Computed values

- MnLa3N (P4/mmm, no. 123): HSE06 (remark: doubtful) unit-cell volume (5 atoms) 130.5 Å³
- tetragonal Ruddlesden-Popper Hf2Sr3O7 (I4/mmm, no. 139): r2SCAN unit-cell volume (24 atoms) 352.8 Å³
- Pt9AgIn2 (P4/mmm): r2SCAN unit cell volume 192.1 Å³, number of atoms in the cell 12
- InAuZn2Te4 (I-42m, no. 121): r2SCAN+rVV10 volume of the conventional unit cell 486.6 Å³, number of formula units Z 2
- GaCl (Cmcm, no. 63): r2SCAN+rVV10 unit cell volume 189.2 Å³, number of formula units Z 4
- half-Heusler SnCoNb: r2SCAN unit-cell volume (Z = 4) 208.6 Å³, volume per atom 17.38 Å³
- RuCoCu4Al6 (P2/m): LDA volume of the conventional unit cell (12 atoms) 157.8 Å³
- BiNbTi (P4/nmm, no. 129): r2SCAN unit cell volume 118.4 Å³, number of atoms in the cell 6, volume per atom 19.73 Å³